Computed values

Task: estimate the r²SCAN+U+rVV10 result for iron(II) perrhenate (FeRe₂O₈) (C2/m).
Answer: sizes of spin moments (with spin-orbit coupling, Fe) 3.47 μB and net spin moment (with spin-orbit coupling) 4.00 μB per formula unit

Q: What does r²SCAN+D3(BJ)-ATM give for CsNaPdH₂ (I4mm) (+0.75% (001) biaxial strain) (remark: doubtful)?
A: The mean electronic relative permittivity is 6.647 and the long-wavelength refractive index (mean over directions) is 2.578.

Task: estimate the r²SCAN+rVV10 result for K₃Dy₂HoSe₆ (C2/m).
Answer: distance to the next valence band 0.00 eV

Q: What does r²SCAN+rVV10 give for Sc₆TaO₁₂ (R3̄)?
A: The volume is 11.3 Å³ per atom.

Task: estimate the r²SCAN+rVV10 with HSE06 band edges result for a Cs-on-Hg antisite (CsHg) in CsLiHgS₂ (Cmme) (at the allowed chemical potentials that minimize its formation energy).
Answer: formation energy with Fermi level in mid gap 2.31 eV

Q: What does r2SCAN give for Li₃Mn₂TiSe₆ (C2/m)?
A: The resistivity times mean free path along worst axis is 77.0 ×10⁻¹⁶ Ω m² and the spin polarisation of current is 100 %.

Task: estimate the r²SCAN+rVV10 result for AuTe2Se (C2/m).
Answer: field gradient Vzz (Te) -10.6 ×10²¹ V/m², field gradient's asymmetry (Te) 0.65, field gradient Vzz (Se) 30.6 ×10²¹ V/m² and field gradient's asymmetry (Se) 0.46

Task: estimate the r²SCAN + spin-orbit coupling result for electrons in LaSbF8 (P21/m).
Answer: highest power factor over relaxation time (300 K) 4.0 ×10¹⁰ W/(m K² s), highest power factor over relaxation time (600 K) 10 ×10¹⁰ W/(m K² s) and highest power factor over relaxation time (900 K) 15 ×10¹⁰ W/(m K² s)

Task: estimate the r²SCAN+rVV10 result for ScInTe₃ (Cmc2₁).
Answer: energy of formation -0.92 eV per atom

Task: estimate the r²SCAN with HSE06 band edges result for an As-on-P antisite (AsP) in BeSiAsP (I2₁2₁2₁) (at the allowed chemical potentials that minimize its formation energy).
Answer: formation energy with Fermi level at valence band top (charge 0) 0.03 eV

Q: What does PBEsol give for Mg₂SnGeN₄ (Pmn2₁) ([100] axis strained uniaxially by -0.5%)?
A: The energy relative to the unstrained cell is 0.233 meV/atom and the uniaxial stress, positive in tension is -1.171 GPa.

Task: estimate the r2SCAN result for Au₂CrO₂ (P3̄m1) (-0.5% (0001) biaxial strain).
Answer: volume 13.0 Å³ per atom